DFT results

compound  symmetry  functional  remark  result
C6H12S2  #2  PET-OMAD-S+D3(BJ) (machine-learned potential)  doubtful: it relaxed to a cell whose proportions differ from the given one's by over 8%  unit-cell volume 377.9 Å³; number of atoms in the cell 40
L12 TiCo3  Pm-3m  r2SCAN  doubtful  unit cell volume (Z = 1) 46.15 Å³; volume per atom 11.54 Å³
InGa4AlN6  #156  GFN1-xTB (tight binding)  -  unit cell volume (12 atoms) 161.7 Å³
Nb2S5  #59  rVV10  -  volume of the unit cell (14 atoms) 394.5 Å³